Compound; Space group; Functional; Result
triclinic Na₅Ir₂(HF₂)F₁₀; P-1; r²SCAN; "unit cell volume 257.2 Å³; number of formula units Z 1"
orthorhombic Au₂SiSe₃; Cmc2₁; r²SCAN; "unit cell volume (24 atoms) 643.0 Å³; volume per atom 26.79 Å³"